Compound, Symmetry, System, Theory, Remark, Result
hexagonal CsY2TlSe4, P-6m2, "ε_[0001] = -0.5%, uniaxial", HSE06+BSE, -, index of refraction n at a wavelength of 589 nm accounting for electron-hole attraction 2.815
monoclinic ScS2, C2/m, -, r2SCAN, -, atomic volume 20 Å3/atom
Fm-3m NiSi2(110) on Cmcm Nb2B3(010), -, -, r2SCAN+rVV10, -, work of separation 3.81 J m⁻²; closest atomic contact across the interface 2.40 angstrom; contact potential difference (CPD) 0.620 eV
Hf4AlC2Se, P-6m2, -, vdW-DF-cx, -, "near-Fermi-level density of states (DOS, window half-width ≈ 0.4 eV) 0.250 states/eV per atom"
hexagonal Sc3Zn4Si2, P-62m, -, PET-OMAD-S (machine-learned potential), -, Hill-averaged shear modulus GH 63.92 GPa; VRH Young's modulus 157.2 GPa; C11 164.1 GPa; C12 54.08 GPa; C13 67.13 GPa; C33 167.8 GPa
SrZrSi2O7, P21/c, holes, HSE06+SOC, "The holes are so heavy that they may hop rather than move in bands, which the calculation assumes", Seebeck coefficient S at T = 900 K and doping concentration 1e+18 cm⁻³ 788 μV/K; Seebeck coefficient S at T = 900 K and doping concentration 1e+19 cm⁻³ 590 μV/K; Seebeck coefficient S at T = 900 K and doping concentration 1e+20 cm⁻³ 392 μV/K; Seebeck coefficient S at T = 900 K and doping concentration 1e+21 cm⁻³ 196 μV/K
tetragonal Nd2BiO(110) slab, P4/nmm, -, r2SCAN, -, WF 2.4 eV
tetragonal IrPtZn2, P4/mmm, -, r2SCAN, -, atomic volume 14 Å3/atom
trigonal MoVSn2S8, P3m1, -, PBEsol+DMFT, -, largest paramagnetic-state d-shell local moment at long times 0.743 Bohr magnetons; max. instantaneous d moment 1.906 Bohr magnetons
TaN(10-10) [P-6m2]/scheelite-type HfGeO4(112) interface, -, -, r2SCAN+rVV10, -, closest atomic contact across the interface 2.00 angstrom; interface dipole (ID) -0.230 eV
Bi2ZnZrO6, R3, "Zn vacancy, in the growth that favours it most", r2SCAN with HSE06 band edges, -, defect formation energy of the -2 charge state for EF at the valence band edge 5.09 eV
triclinic C15H12MoN2O6, P-1, -, r2SCAN+rVV10, -, dNN(H–O) 0.98 angstrom; dNN(H–C) 1.08 angstrom; dNN(N–C) 1.30 angstrom; dNN(C–O) 1.33 angstrom; first-neighbor distance r(C–C) 1.38 angstrom; dNN(Mo–O) 1.69 angstrom
orthorhombic Ca2BiO2(AsO4), Cmc2_1, free carriers (electrons), r2SCAN+SOC, -, Seebeck coefficient S at T = 300 K and doping concentration 1e+18 cm⁻³ -572 μV/K; Seebeck coefficient S at T = 300 K and doping concentration 1e+19 cm⁻³ -375 μV/K; Seebeck coefficient S at T = 300 K and doping concentration 1e+20 cm⁻³ -190 μV/K; Seebeck coefficient S at T = 300 K and doping concentration 1e+21 cm⁻³ -40 μV/K
hcp Sm, P63/mmc, -, r2SCAN, -, ρλ product along the least favorable axis 17.6 ×10⁻¹⁶ Ω m²
CdAlSbS, R3m, Si on Al's site, DD-RSH-CAM, -, E(0/+1) - E_VBM 1.23 eV; E_CBM - E(0/+1) 0.02 eV
tetragonal AcAgOSe, P4/nmm, -, PBEsol, -, atomic volume 20 Å3/atom